FePt2Ni8 in C2/m / HSE06 / total spin moment 10.18 μB per formula unit
cubic Mn2CoAl in F-43m, No. 216 / HSE06 / total spin moment 8.46 μB per formula unit
tetragonal Li2MgTiO4 in I-4, No. 82 / r2SCAN / total spin moment 0.00 μB per formula unit
orthorhombic Ga2SiSe in Pna21, No. 33 / r2SCAN+rVV10 / total spin moment 0.00 μB per formula unit
monoclinic Ni10Co5OsTe32 in C2/m, No. 12 / r2SCAN / total spin moment 0.00 μB per formula unit
tetragonal SrFe2Se4 in I4/m, No. 87 / HSE06 (remark: other calculations of this phase find no net moment) / total spin moment 6.00 μB per formula unit
NbV2Pt8 in C2/m / r2SCAN / total spin moment 0.00 μB per formula unit
monoclinic TiCr2S6 in C2/m, No. 12 / rVV10 (remark: another spin order may be lower) / total spin moment 4.32 μB per formula unit
NbCo2Pt in Fm-3m / HSE06 (remark: another spin order may be lower) / total spin moment 3.76 μB per formula unit
rhombohedral Mn2SSe2 in R-3m, No. 166 / r2SCAN-L / total spin moment 7.77 μB per formula unit
trigonal YIn2(BO3)3 in P-3c1, No. 165 / HSE06 / total spin moment 0.00 μB per formula unit
orthorhombic Tl2SnO3 in Pnma, No. 62 / r2SCAN / total spin moment 0.00 μB per formula unit
Cs2CdBr6 in P2/m / r2SCAN+rVV10 / total spin moment 0.00 μB per formula unit
NaBaSb in P63/mmc / HSEsol / total spin moment 0.00 μB per formula unit
tetragonal MgTaN2 in I41/amd, No. 141 / r2SCAN / total spin moment 0.00 μB per formula unit
rhombohedral Li2Cu3Si in R-3m, No. 166 / r2SCAN / total spin moment 0.00 μB per formula unit
trigonal V5S2Se4Te4 in P3m1, No. 156 / rev-vdW-DF2 (remark: another spin order may be lower) / total spin moment 3.89 μB per formula unit
monoclinic GeS in Pm, No. 6 / r2SCAN+rVV10 / total spin moment 0.00 μB per formula unit
hexagonal LaCo4Ni in P-6m2, No. 187 / r2SCAN / total spin moment 6.5 μB per formula unit
monoclinic Cs2ZnTiO4 in P21, No. 4 / r2SCAN / total spin moment 0.00 μB per formula unit
hexagonal Ca(SH)I in P63mc, No. 186 / r2SCAN+rVV10 / total spin moment 0.00 μB per formula unit
CaCr2As2 in P-3m1 / HSE06 (remark: not the ground state) / total spin moment 8.0 μB per formula unit
monoclinic CuPdS2 in P21/c, No. 14 / r2SCAN / total spin moment 0.00 μB per formula unit
TlF in P-421m / r2SCAN+rVV10 / total spin moment 0.00 μB per formula unit
CsLiSi2 in Fd-3m / r2SCAN / total spin moment 0.00 μB per formula unit
chalcocyanite (CuSO4) / HSEsol (remark: in its own antiferromagnetic order) / total spin moment 0.00 μB per formula unit
orthorhombic Li2SrS2 in Pnma, No. 62 / HSE06+D3 / total spin moment 0.00 μB per formula unit
tetragonal EuOBr in P4/nmm, No. 129 / rev-vdW-DF2 / total spin moment 6.0 μB per formula unit
orthorhombic CrBAsO in Pmc21, No. 26 / r2SCAN / total spin moment 0.00 μB per formula unit
rhombohedral W2N3 in R-3m, No. 166 / r2SCAN / total spin moment 0.00 μB per formula unit
monoclinic NaMnSe2 in C2/m, No. 12 / r2SCAN / total spin moment 0.00 μB per formula unit
cubic TaMn2 in Fd-3m, No. 227 / PBE / total spin moment 1.48 μB per formula unit